Simulation summary

Crystal  Symmetry  Functional  Result
lanthanum nickel phosphide LaNi2P2  I4/mmm  r2SCAN meta-GGA  percent change of axes for 1 percent of volume (a) 0.09; percent change of axes for 1 percent of volume (c) 0.82
orthorhombic SiSe2  Ibam  r²SCAN+rVV10  percent change of axes for 1 percent of volume (a) 0.46; percent change of axes for 1 percent of volume (b) 0.45; percent change of axes for 1 percent of volume (c) 0.09
Sc2(CN2)3  R-3c  r2SCAN meta-GGA  percent change of axes for 1 percent of volume (a) 0.50; percent change of axes for 1 percent of volume (c) 0.00
K4BaV2S8  Ibam  r²SCAN+rVV10  percent change of axes for 1 percent of volume (a) 0.32; percent change of axes for 1 percent of volume (b) 0.42; percent change of axes for 1 percent of volume (c) 0.27
Sm-Co-In compound SmCo2In  Pmma  r2SCAN meta-GGA  percent change of axes for 1 percent of volume (a) 0.40; percent change of axes for 1 percent of volume (b) 0.18; percent change of axes for 1 percent of volume (c) 0.42
aluminum tin oxide Al2SnO5  Cmcm  r2SCAN meta-GGA  percent change of axes for 1 percent of volume (a) 0.27; percent change of axes for 1 percent of volume (b) 0.31; percent change of axes for 1 percent of volume (c) 0.41
Mn3Pt  P-4m2  r2SCAN meta-GGA  percent change of axes for 1 percent of volume (a) 0.31; percent change of axes for 1 percent of volume (c) 0.38
AgHf2(PO4)3  R-3c  r2SCAN meta-GGA  percent change of axes for 1 percent of volume (a) 0.26; percent change of axes for 1 percent of volume (c) 0.48
Zn2Fe3RhO8  R-3m  r²SCAN+U  percent change of axes for 1 percent of volume (a) 0.33; percent change of axes for 1 percent of volume (c) 0.34
lanthanum ruthenium boride LaRu3B2  P6/mmm  r2SCAN meta-GGA  percent change of axes for 1 percent of volume (a) 0.32; percent change of axes for 1 percent of volume (c) 0.36
Ba3In2O5F2  I4/mmm  r2SCAN meta-GGA  percent change of axes for 1 percent of volume (a) 0.25; percent change of axes for 1 percent of volume (c) 0.49
sulphotsumoite (Bi3Te2S)  -  r²SCAN+rVV10  percent change of axes for 1 percent of volume (a) 0.13; percent change of axes for 1 percent of volume (c) 0.74
chromium zirconium tantalum oxide CrZrTaO6  P42nm  r²SCAN+U  percent change of axes for 1 percent of volume (a) 0.39; percent change of axes for 1 percent of volume (c) 0.22
hexagonal MnSb  -  r2SCAN meta-GGA  percent change of axes for 1 percent of volume (a) 0.25; percent change of axes for 1 percent of volume (c) 0.49
barium copper sulfide BaCu2S2  I4/mmm  r2SCAN meta-GGA  percent change of axes for 1 percent of volume (a) 0.34; percent change of axes for 1 percent of volume (c) 0.31
nickel titanium sulfide NiTi2S4  C2/m  r2SCAN meta-GGA  percent change of axes for 1 percent of volume (a) 0.38; percent change of axes for 1 percent of volume (b) 0.31; percent change of axes for 1 percent of volume (c) 0.35
Co3Si  P63/mmc  r2SCAN meta-GGA  percent change of axes for 1 percent of volume (a) 0.31; percent change of axes for 1 percent of volume (c) 0.39
strontium hafnium oxide Sr2Hf3O8  C2/m  r2SCAN meta-GGA  percent change of axes for 1 percent of volume (a) 0.50; percent change of axes for 1 percent of volume (b) 0.24; percent change of axes for 1 percent of volume (c) 0.23
Ca3TaO6  R-3  r2SCAN meta-GGA  percent change of axes for 1 percent of volume (a) 0.29; percent change of axes for 1 percent of volume (c) 0.42
Mn-Fe-Co compound MnFe2Co3  P4/mmm  r2SCAN meta-GGA  percent change of axes for 1 percent of volume (a) 0.33; percent change of axes for 1 percent of volume (c) 0.35
Ta5W3  P4/mmm  r2SCAN meta-GGA  percent change of axes for 1 percent of volume (a) 0.33; percent change of axes for 1 percent of volume (c) 0.34
barium tin fluoride Ba4SnF10  I4/m  r2SCAN meta-GGA  percent change of axes for 1 percent of volume (a) 0.34; percent change of axes for 1 percent of volume (c) 0.33
L10 FePd  -  r2SCAN meta-GGA  percent change of axes for 1 percent of volume (a) 0.35; percent change of axes for 1 percent of volume (c) 0.30